Q: What does r2SCAN meta-GGA give for La2NiPdSi4 (space group Amm2)?
A: The bare Drude plasma energy is 4.23 eV, the minimum principal-axis bare plasma energy ħω_p,min is 3.16 eV, the lowest bulk plasmon energy is 15.17 eV, the αs (opaque sample) is 46 %, the VLT (10 nm film) is 30 % and the spectral width of the indefinite-permittivity range is 0.00 eV.

Task: estimate the r2SCAN+U+rVV10 result for NaPb2MnBr8 (space group P2/m).
Answer: plasma frequency ωp 1.38 eV, root mean square (RMS) electron velocity on the Fermi surface 2.75 ×10⁵ m/s, product of electrical resistivity ρ and carrier mean free path λ 75.8 ×10⁻¹⁶ Ω m², plasma frequency along the direction where it is lowest 0.55 eV, maximum plasma frequency 2.04 eV and ρλ along the most favorable axis 37.6 ×10⁻¹⁶ Ω m²

Task: estimate the r2SCAN+U result for CuMgPdF6 (space group P42nm).
Answer: E_hull 33 meV/atom and mass per unit volume 4.74 g/cm3

Task: estimate the r2SCAN meta-GGA result for ScPtSi2 (space group Pnma).
Answer: (ρλ)_max (worst transport axis) 45.2 ×10⁻¹⁶ Ω m²

Task: estimate the HSE06 hybrid DFT result for TaWRu6 (space group P4/mmm).
Answer: volume per atom 14.1 Å^3/atom

Task: estimate the r2SCAN meta-GGA result for TaAl12 (space group Im-3).
Answer: perceptual lightness L* 87, a* coordinate in CIELAB color space 2, b* -1 and chroma C* 2

Task: estimate the DFT (PBEsol) result for the (101) facet of Zr3Mn2Zn (space group P4/mmm) (9.1 Å thin film).
Answer: avg. NN distance rNN 2.679 Å, vertical distance between the film's topmost and bottommost nuclei 8.282 Å and shortest interatomic distance 2.497 Å

Q: What does r2SCAN+rVV10 give for neutral antisite P on the S sublattice (P_S) in Cs3PS3 (space group R3m) (supercell size: 28 atoms)?
A: The total magnetization of the cell is 1 Bohr magnetons and the maximum atom-resolved spin moment is 0.177 Bohr magnetons.

Task: estimate the r2SCAN meta-GGA result for Hg4CdSe5 (space group I-4m2).
Answer: volume per atom 29.4 Å^3/atom

Q: What does r2SCAN+rVV10 with HSE06 band edges give for Se at the Br position (Se_Br) in CuAlBr4 (space group P-42c) (remark: further charges may be stable)?
A: The no-phonon line energy for electron trapping by the defect in charge state 0 is 2.11 eV, the reorganization energy for electron capture by the q = 0 defect is 0.26 eV, the average phonon energy ⟨ħω⟩ for electron trapping at a defect of charge 0 is 43 meV, the HR factor S, lower limit (e⁻ capture, charge state 0) is 6.0, the classical energy barrier to non-radiative electron capture by the defect in charge state 0 is 3.33 eV and the photoluminescence peak energy for radiative recombination of a conduction-band electron with the defect in charge state 0 is 1.85 eV.

Q: What does r2SCAN meta-GGA give for BaNiN3 (space group C2/m) (remark: without LO-TO splitting)?
A: The highest phonon wavenumber at q = 0 (without LO–TO splitting) is 2003 1/cm.

Task: estimate the r2SCAN meta-GGA result for LaZr9O20 (space group P1).
Answer: elastic stiffness constant C11 269 GPa, elastic stiffness constant C12 146 GPa, elastic stiffness constant C13 158 GPa, elastic stiffness constant C22 358 GPa, elastic stiffness constant C23 137 GPa and elastic stiffness constant C33 329 GPa

Task: estimate the r2SCAN meta-GGA result for SrZn3Al4 (space group P4/mmm).
Answer: (ρλ)_max (worst transport axis) 37.9 ×10⁻¹⁶ Ω m²

Q: What does r2SCAN meta-GGA give for K5Mo4SbO16 (space group P1) (ISPIN = 1)?
A: The mass per unit volume is 3.15 g/cm3 and the E_coh per atom is 5.00 eV per atom.

Q: What does HSE06 hybrid DFT give for Ni2As2O7 (space group P1)?
A: The calculated VBM–CBM gap is 4.32 eV.

Q: What does r2SCAN meta-GGA give for Ba2Al4Ge3Si (space group P-4m2)?
A: The PDOS(EF) of barium 5d orbitals per eV per atom of Ba is 0.35, the PDOS(EF) of aluminum 3p orbitals per eV per atom of Al is 0.28, the PDOS(EF) of germanium 4s orbitals per eV per atom of Ge is 0.053, the PDOS(EF) of germanium 4p orbitals per eV per atom of Ge is 0.17 and the PDOS(EF) of silicon 3p orbitals per eV per atom of Si is 0.34.